Computed values

Within r²SCAN, Cu2HgSiTe2Se2 (C2) is found to have a net moment per formula unit of 0.00 μB.
Within HSE06, triclinic PbZn$_7$Ge$_8$As$_{16}$ (P1) is found to have a net moment per formula unit of 0.00 μB.
Within r2SCAN+D3(BJ), rhombohedral Ti$_2$PdAl$_3$ intermetallic (R$\bar{3}$m) (remark: another spin order may be lower) is found to have a net moment per formula unit of 2.29 μB.
orthorhombic La$_2$NTe (Cccm) was studied in r2SCAN+rVV10, where its net moment per formula unit equals 0.00 μB.
Within r²SCAN, hexagonal copper tantalum selenide CuTa$_3$Se$_6$ (P$\bar{6}$2m) is found to have a net moment per formula unit of 0.00 μB.
V4Rh7Ga4 (P-43m) was studied in r²SCAN, where its net moment per formula unit equals 0.00 μB.
Within r²SCAN, tetragonal nickel rhodium phosphide NiRhP (P4/nmm) is found to have a net moment per formula unit of 0.00 μB.
cubic AsTe (Fm$\bar{3}$m) was studied in r²SCAN, where its net moment per formula unit equals 0.00 μB.